formula  space group  method  PD bandwidth [GHz]  η × f_3dB [GHz]  photodiode saturation current density [A/cm²]  QE (λ = 248 nm) [%]
tetragonal NaAgO  I4/mmm, no. 139  a photodiode's simulation (drift-diffusion, with HSE06's gap and AMSET on r2SCAN's bands)  2.67  2.67  79.9  100